Simulation summary

When PbO (Fm-3m) is calculated with HSE06, the cell volume V (Z = 4) is 141.1 Å³ and the volume per atom is 17.64 Å³.
We ran vdW-DF-C09 on TaRbF6 (Fm-3m, No. 225) and found that its unit-cell volume is 779.2 Å³ and its number of formula units Z is 4.
We ran PBEsol on VNaS2 (C2/m, No. 12) and found that its volume of the unit cell is 136.2 Å³ and its number of atoms in the cell is 8.
When GaCoLiF6 (P4_2nm, No. 102) is calculated with r2SCAN+U, the volume of the conventional unit cell (18 atoms) is 193.9 Å³.
When CoPd3 (C2/c, No. 15) is calculated with PBEsol, the cell volume is 219.3 Å³ and the number of atoms in the cell is 16.
We ran r2SCAN on CoMg6Ge2H6 (I4/mmm, No. 139) and found that its unit cell volume is 383.4 Å³, its number of formula units Z is 2 and its volume per atom is 12.78 Å³.
We ran r2SCAN on Mg5La3Ca (P4/nmm, No. 129) and found that its cell volume V is 2186 Å³ and its number of atoms in the cell is 72.
When NaRuO2 (C2/m) is calculated with r2SCAN, the volume of the unit cell (8 atoms) is 86.08 Å³ and the volume per atom is 10.76 Å³.
When Pt2Mo-type MoNi2 (Immm) is calculated with SevenNet-l3i5 (machine-learned potential), the cell volume V (6 atoms) is 74.49 Å³ and the volume per atom is 12.41 Å³.
When RuB (Immm, No. 71) is calculated with SOGGA, the volume of the unit cell is 80.27 Å³ and the number of atoms in the cell is 8.
We ran PW91 on CdZn4S5 (R3m) and found that its unit-cell volume (hexagonal axes, 30 atoms) is 645.2 Å³.
When HfCu2Tl2S4 (C2/m, No. 12) is calculated with r2SCAN, the unit cell volume is 379.8 Å³ and the number of formula units Z is 2.
When Bi2Fe4O9 (Pbam) is calculated with LAK, the unit cell volume is 420.0 Å³ and the number of formula units Z is 2.
When Cu5Ca2Na2O10 (C2/m, No. 12) is calculated with r2SCAN, the unit cell volume is 466.6 Å³ and the number of atoms in the cell is 38.
When NaCs2AsBr5Cl (I4mm, No. 107) is calculated with r2SCAN-L, the volume of the unit cell (Z = 2) is 659.0 Å³.
We ran r2SCAN+rVV10 on TiTlCsI6 (P312, No. 149) and found that its conventional cell volume (9 atoms) is 430.8 Å³.
We ran r2SCAN+rVV10 on Pd2Ba3As2 (Immm, No. 71) and found that its conventional cell volume is 405.2 Å³ and its number of formula units Z is 2.
We ran r2SCAN on LaTiNO2 (I212121) and found that its unit-cell volume (20 atoms) is 246.1 Å³.
We ran LDA on BiGaSeO6 (P312) and found that its unit cell volume (9 atoms) is 106.2 Å³.
When Mg2Ca3O2N2 (R-3m, No. 166) is calculated with HSE06, the unit cell volume (hexagonal axes, 27 atoms) is 362.1 Å³.
We ran HSE06 on Ba4B2O6BrCl (P3m1, No. 156) and found that its volume of the conventional unit cell is 287.8 Å³, its number of formula units Z is 1 and its volume per atom is 20.56 Å³.
When PtGe (P6_3/mmc, No. 194) is calculated with PBEsol, the unit cell volume is 67.75 Å³, the number of atoms in the cell is 4 and the volume per atom is 16.94 Å³.
We ran r2SCAN on SnCr2BaS5 (P-1, No. 2) and found that its volume of the conventional unit cell is 1774 Å³ and its number of formula units Z is 8.
When AlIrLu (P-62m, No. 189) is calculated with PET-OMat-S (machine-learned potential), the unit cell volume is 166.2 Å³ and the number of atoms in the cell is 9.